First-principles data

formula  space group  case  functional  result
Na2MnTiF8  Cmmm  -  r2SCAN+U  cell volume per atom 13.5 Å³ per atom
Sc2Rh5SiB2  P4/mbm  -  r²SCAN  plasma frequency along the a axis 1.4 eV; ħω_p,c 5.3 eV
Hf3Mo2Zn  Cmmm  -  r²SCAN  shear modulus μ 58.1 GPa; modulus of elasticity 154 GPa; Poisson ratio 0.32; calculated density 12.1 g/cm3; incompressibility K 144 GPa; A^U 0.03
intermetallic ScMgHf  P4/nmm  -  r²SCAN  imaginary part of the dielectric constant due to interband transitions at 3 eV 13; imaginary part of the dielectric constant due to interband transitions at 5 eV 5.1
NaCu3ZrSe2S2  Cmm2  -  r2SCAN+SOC  electron effective mass m* 0.34 m0
cubic BAs(110)/orthorhombic GeS(100)  -  -  r2SCAN+rVV10 with HSE06 band edges  valence band offset ΔEv (positive if lower in GeS) -0.0696 eV; conduction band offset ΔEc (positive if lower in GeS) -0.00379 eV
ordered Mg0.8Zn0.2O  I4/mmm  (001)-plane biaxial strain: +2.4%  rigid-ion Morse (force field)  cell volume per atom 9.7 Å³ per atom
intermetallic Sc6Pt5Zn  Immm  -  r²SCAN  lightness (L*) 73; CIELAB a* 7; CIE 1976 b* coordinate 25; CIELAB chroma C* 26
KHC4O4Cl2  P1  -  r²SCAN  electron effective mass m* 5.00 m0
ordered TaIn0.5Al0.5  I-4m2  lattice fixed to that of Zr2InAl  r²SCAN  density of electronic states g(E) within roughly 0.2 eV on either side of the Fermi level 0.769 states/eV per atom; average band velocity magnitude at EF 3.755 10⁵ m/s; direction-averaged ωp 4.059 eV; ab-plane unscreened plasma frequency 3.277 eV; bare c-axis plasma frequency ωp,c 5.287 eV; direction-averaged resistivity scaling figure of merit (ρ0λ) 13.27 10⁻¹⁶ Ω m²
AgCoRhF6  P312  -  r2SCAN+U  effective density of states in the valence band at 300 K 2.7e+20 cm^-3; splitting between the top valence band and the next same-spin band 0.00 eV; separation of the valence-band edges of the two spin channels 0.08 eV
intermetallic MoAl5  C2/c  point defect Sr(Mo), substitution level 1/6  r2SCAN+D3(BJ)  density of electronic states g(E) within roughly 0.4 eV on either side of the Fermi level 0.287 states/eV per atom
praseodymium cadmium phosphide (PrCd3P3)  P6_3/mmc  -  r2SCAN shifted to the HSE06 gap  refractive index for 589 nm light polarised normal to the c axis 4.31; refractive index along the c axis at 589 nm 4.41
intermetallic Nb2ZnAl3  P6_3/mmc  -  r²SCAN  PDOS(EF) of niobium 4d orbitals per eV per atom of Nb 0.64; PDOS(EF) of zinc 3d orbitals per eV per atom of Zn 0.009; PDOS(EF) of aluminum 3p orbitals per eV per atom of Al 0.097
intermetallic Nb3Ru2  P4/mmm  -  r²SCAN  calculated density 9.85 g/cm3
cadmium zinc tin arsenide (CdZnSn2As4)  I-4  (101) face, outermost layer a half layer of As, subsurface Zn, As and Sn, from the bulk band edges  r2SCAN+rVV10  surface IP 4.77 eV